La2Ni8GaCu (P-6m2) by DFT (r2SCAN) => volume of the unit cell (12 atoms) 173.3 Å³
stannite copper manganese tin sulfide by DFT-PBEsol => unit-cell volume (16 atoms) 313.7 Å³, volume per atom 19.61 Å³